With r²SCAN, we obtain for Ge₂RuZr₆ (P6̄2m) an energy above hull of 84 meV/atom, a cohesive energy of 5.97 eV/atom, a states at Fermi level of 1.15 per eV per atom, an unenhanced Sommerfeld coefficient of 24.39 mJ/(mol K²) and a density of 7.30 g/cm³.
With r2SCAN+U, we obtain for V3O5F (C2/m) an energy above hull of 21 meV/atom, a states at Fermi level of 0.21 per eV per atom, an unenhanced Sommerfeld coefficient of 4.50 mJ/(mol K²) and a density of 4.57 g/cm³.